Calculated properties

formula & symmetry & functional & average vacancy-set energy [eV] \\
\hline
Li5Sn2Bi & I4/mmm & r2SCAN+rVV10 & 0.74 \\
Sr11Mg24Sb24 & R-3 & DFT-r2SCAN & 2.00 \\
Li2ZnGe3 & P3m1 & DFT-r2SCAN & 0.31 \\